DFT results

## NaRuO$_2$ in Pnnm
PBEsol results
calculated band gap: 0.00 eV

## Na$_2$Te$_2$O$_5$ in C2/c
HSE06 results
calculated band gap: 4.09 eV

## Hf$_2$NbAl in Cmcm
MN12-SX results
calculated band gap: 0.00 eV

## Ti$_3$CrN in Pm$\bar{3}$m
r2SCAN results
calculated band gap: 0.00 eV

## ZnSn$_2$O$_5$ in C2/c
r2SCAN results
calculated band gap: 1.72 eV

## Rb$_3$PaU$_3$Se$_8$ in R$\bar{3}$m
HSE06 results
calculated band gap: 0.67 eV

## Cs$_3$AlAs$_2$ in P2$_1$/c
HSE06 results
calculated band gap: 1.55 eV

## Ca$_3$As$_2$O$_6$ in P2$_1$/c
G0W0 with spin-orbit coupling results
calculated band gap: 5.66 eV

## Zn7Se4S2Te in Cm, +5.4% shear strain between [001] and [010]
r2SCAN results
calculated band gap: 1.42 eV

## Cs$_4$CdHgBr$_2$ in Amm2
HSEsol results
calculated band gap: 0.00 eV

## Li$_2$TlAsI$_6$ in R$\bar{3}$, uniaxial strain ∥ [0001]: +1%
GW (G₀W₀@PBE) results
calculated band gap: 2.95 eV

## pyrochlore Yb$_2$Ti$_2$O$_7$
PBE0 results
calculated band gap: 4.96 eV

## Cu$_2$C$_2$N$_2$SeO in P3m1
r2SCAN results
calculated band gap: 0.00 eV

## Cd4SeTe3 in P3m1
PBEsol results
calculated band gap: 0.32 eV

## Pd$_3$Au$_2$In$_2$Sn in R3m
HSE06 results
calculated band gap: 0.00 eV

## AcS$_2$ in Pnma
GW (G₀W₀@r2SCAN) results
calculated band gap: 2.05 eV